Crystal  Space group  Theory  Result
TiRuAuSn  I-4m2  OFR2  volume of the unit cell 130.7 Å³; number of atoms in the cell 8
triclinic SrInF5  P-1, No. 2  PET-MAD-S 1.6 (machine-learned potential)  volume of the unit cell 109.8 Å³; number of formula units Z 1
monoclinic NbTe4Br  C2/c, No. 15  r²SCAN+rVV10  volume of the unit cell 735.8 Å³; number of atoms in the cell 24; volume per atom 30.66 Å³
monoclinic Y2Nb2C3  C2/m, No. 12  r2SCAN  volume of the unit cell 219.8 Å³; number of formula units Z 2
PbZr2O2  I4/mmm  HSE06  volume of the unit cell 161.3 Å³; number of atoms in the cell 10
rhombohedral BaV2Sb2O7  R32, No. 155  PBE+U  volume of the unit cell (hexagonal axes) 707.8 Å³; number of formula units Z 3
WNbV2C3  R3m  r2SCAN  volume of the unit cell (hexagonal axes) 226.1 Å³; number of atoms in the cell 21; volume per atom 10.77 Å³
monoclinic Hf3TiRu2Pt2Sb4  C2, No. 5  r2SCAN  volume of the unit cell 493.4 Å³; number of formula units Z 2
hexagonal PtAl  P6_3/mmc, No. 194  PBEsol  volume of the unit cell (4 atoms) 65.99 Å³; volume per atom 16.50 Å³
cubic Rb2AcOsO6  Fm-3m, No. 225  SevenNet-l3i5 (machine-learned potential)  volume of the unit cell 675.5 Å³; number of atoms in the cell 40
orthorhombic BaCu4S3  Cmcm, No. 63  r2SCAN  volume of the unit cell (Z = 4) 574.4 Å³
hexagonal BaCd2Sb2  P6_3/mmc, No. 194  r2SCAN  volume of the unit cell 328.7 Å³; number of formula units Z 2